Simulation summary

At the r²SCAN+U shifted to the HSE06 gap level, CrVWO6 (P-31c) shows a calculated energy difference ΔE (absorption onset minus band gap) of 0.24 eV, an optical absorption edge at 10 μm⁻¹ (direct transitions only) of 3.36 eV, a direct contribution to the absorption coefficient at 589 nm of 0.00 per μm and a photovoltaic efficiency limit of a 0.5 μm film from direct optical transitions of 13.7 %.
At the r²SCAN shifted to the HSE06 gap level, Cu2HgSiSeS3 (Cm) shows a calculated energy difference ΔE (absorption onset minus band gap) of 0.05 eV, an optical absorption edge at 10 μm⁻¹ (direct transitions only) of 2.46 eV, a direct contribution to the absorption coefficient at 589 nm of 6.9 per μm and a photovoltaic efficiency limit of a 0.5 μm film from direct optical transitions of 31.3 %.
At the r²SCAN+rVV10 shifted to the HSE06 gap level, C10H6N4O4S2 (P21/c) shows a calculated energy difference ΔE (absorption onset minus band gap) of 0.00 eV, an optical absorption edge at 10 μm⁻¹ (direct transitions only) of 2.19 eV, a direct contribution to the absorption coefficient at 589 nm of 2.2 per μm and a photovoltaic efficiency limit of a 0.5 μm film from direct optical transitions of 20.4 %.
At the r²SCAN+U shifted to the HSE06 gap level, MgAm2VO6 (C2/m) shows a calculated energy difference ΔE (absorption onset minus band gap) of 0.25 eV, an optical absorption edge at 10 μm⁻¹ (direct transitions only) of 2.54 eV, a direct contribution to the absorption coefficient at 589 nm of 0.00 per μm and a photovoltaic efficiency limit of a 0.5 μm film from direct optical transitions of 11.4 %.
At the r²SCAN shifted to the HSE06 gap + SOC level, Bi2S2BrCl (Pmm2) shows a calculated energy difference ΔE (absorption onset minus band gap) of 0.26 eV, an optical absorption edge at 10 μm⁻¹ (direct transitions only) of 1.81 eV and a photovoltaic efficiency limit of a 0.5 μm film from direct optical transitions of 23.4 %.
According to r²SCAN shifted to the HSE06 gap, YCu3Se3 (R-3) has a calculated energy difference ΔE (absorption onset minus band gap) of 0.28 eV, an optical absorption edge at 10 μm⁻¹ (direct transitions only) of 2.67 eV, a direct contribution to the absorption coefficient at 589 nm of 0.45 per μm and a photovoltaic efficiency limit of a 0.5 μm film from direct optical transitions of 17.0 %.
According to r²SCAN+rVV10 shifted to the HSE06 gap, AgInTeS (Cc) has a calculated energy difference ΔE (absorption onset minus band gap) of 0.15 eV, an optical absorption edge at 10 μm⁻¹ (direct transitions only) of 2.33 eV, a direct contribution to the absorption coefficient at 589 nm of 7.1 per μm and a photovoltaic efficiency limit of a 0.5 μm film from direct optical transitions of 29.6 %.
At the r²SCAN shifted to the HSE06 gap level, Na2CuRhF8 (P-1) shows a calculated energy difference ΔE (absorption onset minus band gap) of 0.00 eV, an optical absorption edge at 10 μm⁻¹ (direct transitions only) of 4.58 eV, a direct contribution to the absorption coefficient at 589 nm of 0.00 per μm and a photovoltaic efficiency limit of a 0.5 μm film from direct optical transitions of 8.1 %.
According to r²SCAN+rVV10 shifted to the HSE06 gap, RhGeTe3 (R-3) has a calculated energy difference ΔE (absorption onset minus band gap) of 0.63 eV, an optical absorption edge at 10 μm⁻¹ (direct transitions only) of 1.45 eV, a direct contribution to the absorption coefficient at 589 nm of 27 per μm and a photovoltaic efficiency limit of a 0.5 μm film from direct optical transitions of 11.1 %.
According to r²SCAN shifted to the HSE06 gap, barium vanadium sulfide (Pnma) has a calculated energy difference ΔE (absorption onset minus band gap) of 0.01 eV, an optical absorption edge at 10 μm⁻¹ (direct transitions only) of 2.15 eV, a direct contribution to the absorption coefficient at 589 nm of 5.8 per μm and a photovoltaic efficiency limit of a 0.5 μm film from direct optical transitions of 21.7 %.
At the r²SCAN+U shifted to the HSE06 gap level, Ra2CuMn(P2O7)2 (P1) shows a calculated energy difference ΔE (absorption onset minus band gap) of 0.02 eV, a direct contribution to the absorption coefficient at 589 nm of 0.00 per μm and a photovoltaic efficiency limit of a 0.5 μm film from direct optical transitions of 1.8 %.
According to r²SCAN+rVV10 shifted to the HSE06 gap, Pb(SeH)I (P63mc) has a calculated energy difference ΔE (absorption onset minus band gap) of 0.79 eV, an optical absorption edge at 10 μm⁻¹ (direct transitions only) of 3.40 eV, a direct contribution to the absorption coefficient at 589 nm of 0.00 per μm and a photovoltaic efficiency limit of a 0.5 μm film from direct optical transitions of 2.1 %.
According to r²SCAN+rVV10 shifted to the HSE06 gap, LiCe2I6 (P-1) has a calculated energy difference ΔE (absorption onset minus band gap) of 0.16 eV, an optical absorption edge at 10 μm⁻¹ (direct transitions only) of 4.30 eV, a direct contribution to the absorption coefficient at 589 nm of 3.7 per μm and a photovoltaic efficiency limit of a 0.5 μm film from direct optical transitions of 22.2 %.
At the r²SCAN shifted to the HSE06 gap level, KCoHfS3 (P21/m) shows a calculated energy difference ΔE (absorption onset minus band gap) of 0.12 eV, an optical absorption edge at 10 μm⁻¹ (direct transitions only) of 1.94 eV, a direct contribution to the absorption coefficient at 589 nm of 7.5 per μm and a photovoltaic efficiency limit of a 0.5 μm film from direct optical transitions of 29.2 %.
According to r²SCAN+U+rVV10 shifted to the HSE06 gap, K2VBr4F2 (I4/mmm) has a calculated energy difference ΔE (absorption onset minus band gap) of 0.53 eV, an optical absorption edge at 10 μm⁻¹ (direct transitions only) of 4.19 eV, a direct contribution to the absorption coefficient at 589 nm of 0.00 per μm and a photovoltaic efficiency limit of a 0.5 μm film from direct optical transitions of 3.8 %.
At the r²SCAN shifted to the HSE06 gap level, YWN3 (P21/m) shows a calculated energy difference ΔE (absorption onset minus band gap) of 0.23 eV, an optical absorption edge at 10 μm⁻¹ (direct transitions only) of 3.33 eV, a direct contribution to the absorption coefficient at 589 nm of 0.00 per μm and a photovoltaic efficiency limit of a 0.5 μm film from direct optical transitions of 10.0 %.
At the r²SCAN+rVV10 shifted to the HSE06 gap level, Y2CClF (P3m1) shows a calculated energy difference ΔE (absorption onset minus band gap) of 0.13 eV, an optical absorption edge at 10 μm⁻¹ (direct transitions only) of 2.24 eV, a direct contribution to the absorption coefficient at 589 nm of 0.00 per μm and a photovoltaic efficiency limit of a 0.5 μm film from direct optical transitions of 18.1 %.
According to r²SCAN+rVV10 shifted to the HSE06 gap, CsNaPuBr6 (P-31c) has a calculated energy difference ΔE (absorption onset minus band gap) of 0.09 eV, an optical absorption edge at 10 μm⁻¹ (direct transitions only) of 3.04 eV, a direct contribution to the absorption coefficient at 589 nm of 0.00 per μm and a photovoltaic efficiency limit of a 0.5 μm film from direct optical transitions of 10.9 %.
At the r²SCAN+rVV10 shifted to the HSE06 gap level, SrThP2 (R-3m) shows a calculated energy difference ΔE (absorption onset minus band gap) of 0.32 eV, an optical absorption edge at 10 μm⁻¹ (direct transitions only) of 1.43 eV, a direct contribution to the absorption coefficient at 589 nm of 22 per μm and a photovoltaic efficiency limit of a 0.5 μm film from direct optical transitions of 21.5 %.
According to r²SCAN+rVV10 shifted to the HSE06 gap, HgGeF3 (P-1) has a calculated energy difference ΔE (absorption onset minus band gap) of 0.15 eV, an optical absorption edge at 10 μm⁻¹ (direct transitions only) of 1.57 eV and a photovoltaic efficiency limit of a 0.5 μm film from direct optical transitions of 28.4 %.
According to r²SCAN+rVV10 shifted to the HSE06 gap, MgInGaSe4 (I-4) has a calculated energy difference ΔE (absorption onset minus band gap) of 0.03 eV, an optical absorption edge at 10 μm⁻¹ (direct transitions only) of 3.51 eV, a direct contribution to the absorption coefficient at 589 nm of 0.00 per μm and a photovoltaic efficiency limit of a 0.5 μm film from direct optical transitions of 8.7 %.
According to r²SCAN shifted to the HSE06 gap + SOC, Ca2BiH (P4/nmm) has a calculated energy difference ΔE (absorption onset minus band gap) of 1.01 eV, an optical absorption edge at 10 μm⁻¹ (direct transitions only) of 2.19 eV, a direct contribution to the absorption coefficient at 589 nm of 7.2 per μm and a photovoltaic efficiency limit of a 0.5 μm film from direct optical transitions of 5.7 %.
According to r²SCAN+rVV10 shifted to the HSE06 gap, C16H18N4O4 (P-1) has a calculated energy difference ΔE (absorption onset minus band gap) of 0.35 eV, an optical absorption edge at 10 μm⁻¹ (direct transitions only) of 3.69 eV, a direct contribution to the absorption coefficient at 589 nm of 0.00 per μm and a photovoltaic efficiency limit of a 0.5 μm film from direct optical transitions of 1.5 %.
At the r²SCAN+U+rVV10 shifted to the HSE06 gap level, AgMn5Cl12 (C2/m) shows a calculated energy difference ΔE (absorption onset minus band gap) of 0.03 eV, an optical absorption edge at 10 μm⁻¹ (direct transitions only) of 1.04 eV, a direct contribution to the absorption coefficient at 589 nm of 0.72 per μm and a photovoltaic efficiency limit of a 0.5 μm film from direct optical transitions of 22.9 %.
According to r²SCAN shifted to the HSE06 gap, Sr4PdTi3O12 (P-1) has a calculated energy difference ΔE (absorption onset minus band gap) of 0.34 eV, an optical absorption edge at 10 μm⁻¹ (direct transitions only) of 3.07 eV, a direct contribution to the absorption coefficient at 589 nm of 0.00 per μm and a photovoltaic efficiency limit of a 0.5 μm film from direct optical transitions of 9.9 %.
At the r²SCAN+U shifted to the HSE06 gap level, WMo2O6 (P42/mnm) shows a calculated energy difference ΔE (absorption onset minus band gap) of 0.47 eV, an optical absorption edge at 10 μm⁻¹ (direct transitions only) of 2.02 eV, a direct contribution to the absorption coefficient at 589 nm of 21 per μm and a photovoltaic efficiency limit of a 0.5 μm film from direct optical transitions of 19.5 %.
According to r²SCAN+rVV10 shifted to the HSE06 gap, Cs4Ru2OCl10 (Pbca) has a calculated energy difference ΔE (absorption onset minus band gap) of 0.04 eV, an optical absorption edge at 10 μm⁻¹ (direct transitions only) of 1.97 eV, a direct contribution to the absorption coefficient at 589 nm of 96 per μm and a photovoltaic efficiency limit of a 0.5 μm film from direct optical transitions of 22.5 %.
According to r²SCAN+rVV10 shifted to the HSE06 gap, InSe3 (P1) has a calculated energy difference ΔE (absorption onset minus band gap) of 0.23 eV, an optical absorption edge at 10 μm⁻¹ (direct transitions only) of 2.43 eV, a direct contribution to the absorption coefficient at 589 nm of 4.8 per μm and a photovoltaic efficiency limit of a 0.5 μm film from direct optical transitions of 24.9 %.
According to r²SCAN shifted to the HSE06 gap, Li3NpS4 (P2/c) has a calculated energy difference ΔE (absorption onset minus band gap) of 0.21 eV, an optical absorption edge at 10 μm⁻¹ (direct transitions only) of 1.37 eV, a direct contribution to the absorption coefficient at 589 nm of 17 per μm and a photovoltaic efficiency limit of a 0.5 μm film from direct optical transitions of 25.3 %.
According to r²SCAN shifted to the HSE06 gap, Mg2TaNi3Sb3 (Cc) has a calculated energy difference ΔE (absorption onset minus band gap) of 0.53 eV, an optical absorption edge at 10 μm⁻¹ (direct transitions only) of 1.27 eV, a direct contribution to the absorption coefficient at 589 nm of 39 per μm and a photovoltaic efficiency limit of a 0.5 μm film from direct optical transitions of 14.6 %.
At the r²SCAN shifted to the HSE06 gap level, Ce3PuN6 (P-1) shows a calculated energy difference ΔE (absorption onset minus band gap) of 0.18 eV, an optical absorption edge at 10 μm⁻¹ (direct transitions only) of 2.58 eV, a direct contribution to the absorption coefficient at 589 nm of 3.6 per μm and a photovoltaic efficiency limit of a 0.5 μm film from direct optical transitions of 20.8 %.
According to r²SCAN shifted to the HSE06 gap, LaAgCdAs2 (P3m1) has a calculated energy difference ΔE (absorption onset minus band gap) of 0.12 eV, an optical absorption edge at 10 μm⁻¹ (direct transitions only) of 1.73 eV, a direct contribution to the absorption coefficient at 589 nm of 40 per μm and a photovoltaic efficiency limit of a 0.5 μm film from direct optical transitions of 28.5 %.